DFT results

## Al₅Ir₆V (Immm)
DFT-r2SCAN results
EFG V_zz (V): -0.27 ×10²¹ V/m²
EFG asymmetry parameter η at the V site: 0.40
absolute value of eQV_zz/h at the vanadium nucleus: 0.335 MHz
highest pure quadrupole resonance frequency of vanadium: 0.071 MHz

## F₆LiRe (R3̄)
DFT-r2SCAN results
calculated E_gap: 0.39 eV

## Rb2LiLa(BO3)2 (P21/c)
r²SCAN shifted to the HSE06 gap results
principal refractive index at 589 nm (axis inclined 18° to c): 1.66
n (E ∥ b, λ = 589 nm): 1.67
refractive index n at 17° from [100] (λ = 589 nm): 1.68

## Ca₂Ge₂Ir (C2/m)
DFT-r2SCAN results
ε_1 at 633 nm: 6.6
imaginary part of the relative permittivity at 633 nm: 14

## B₇Cr₃FO₁₃ (F4̄3c)
DFT-HSE06 results
largest magnitude of the magnetisation integrated over one Cr-centred atomic sphere: 3.17 Bohr magnetons

## Bi₂S₄Sn (Pnma)
r²SCAN+rVV10 shifted to the HSE06 gap results
calculated offset of the absorption onset above the band gap: 0.39 eV
threshold energy for direct absorption of 10 per micrometer: 2.05 eV
α at 589 nm (direct transitions only): 13 per μm
theoretical maximum power conversion efficiency of a 0.5 μm thick solar cell from direct absorption: 22.9 %

## CrN₄Zn₃ (Pmn2₁)
DFT-r2SCAN results
position of the strongest Raman peak: 840 cm^-1
percent area of the most intense Raman band: 57
absolute Raman efficiency of the dominant peak: 5200 ×10⁻⁹ per cm per sr
Raman scattering efficiency dS/dΩ summed over all modes: 9100 ×10⁻⁹ per cm per sr
Tr(ε_∞)/3: 8.75

## Cr₄GaNiSe₈ (F4̄3m), at 300 K
DFT-r2SCAN results
median heat-carrier MFP: 91 nm
median group velocity of heat-carrying phonons: 2.4 km s⁻¹
τ_median of heat-conducting phonons: 33 ps

## CoRu (Pmma), dilute Sn solute
DFT-r2SCAN results
remark: it replaces Ru
E_sol at the solubility limit: 0.60 eV
ΔV: 6.1 Å³ per solute atom

## F₇GaRbSc (Amm2)
DFT-HSE06 results
longest center-to-vertex distance in the Rb coordination polyhedron: 3.268 Å

## RbGaH2AsO4F3 (C2/c), electrons
r²SCAN+SOC results
Seebeck coefficient α for a doping density of 1e+18/cm³ at 900 K: -561 μV K⁻¹
Seebeck coefficient α for a doping density of 1e+19/cm³ at 900 K: -364 μV K⁻¹
Seebeck coefficient α for a doping density of 1e+20/cm³ at 900 K: -178 μV K⁻¹

## O₁₂P₄Pu (P1̄)
DFT-r2SCAN results
magnetic moment: 0.24 μ_B/atom

## AuGe₃Y₃ (C2/m)
DFT-r2SCAN results
intraband plasma frequency: 1.98 eV
r.m.s. Fermi speed: 3.57 ×10⁵ m/s
bulk resistivity × electron mean free path: 48.4 ×10⁻¹⁶ Ω m²
smallest principal plasma frequency: 1.70 eV
largest intraband plasma frequency: 2.43 eV
figure of merit ρλ along the optimal transport axis: 31.7 ×10⁻¹⁶ Ω m²

## AuPd₂Pt₃ (C2/m)
DFT-r2SCAN results
calculated E_gap: 0.00 eV

## BaNa₃Sb₃Sr₂ (Amm2), at 300 K
r²SCAN+rVV10 results
frequency ω at which the normalized cumulative κ_L of 100 nm grains reaches 50%: 50 cm^-1
frequency ω at which the normalized cumulative κ_L of 100 nm grains reaches 90%: 93 cm^-1

## K₂Na₂SSe (P4mm)
AFQMC results
energy of cohesion: 2.881 eV atom⁻¹